DFT results

When InGa2AlAs4 [Cm] is calculated with DFT-LDA, the volume of the unit cell is 380.5 Å³ and the number of formula units Z is 2.